Simulation summary

Within r2SCAN, Ti2NH [P3m1] is found to have a volume of 9.6 Å³ per atom.
Within revPBE+D3, ScAu2 intermetallic [No. 139] is found to have a volume of 17.6 Å³ per atom.
the indium molybdenum sulfide InMoS2 [No. 164] was studied in r2SCAN+rVV10, where its volume equals 20.4 Å³ per atom.
Gd3LiO16SiW3 [No. 81] was studied in r2SCAN, where its volume equals 12.4 Å³ per atom.